We ran r²SCAN on FrCdAs (P-6m2) and found that its cell volume V is 109.0 Å³ and its number of formula units Z is 1.
When ReSSe (P-6m2) is calculated with PBE+D3(BJ), the cell volume V (6 atoms) is 107.3 Å³ and the volume per atom is 17.89 Å³.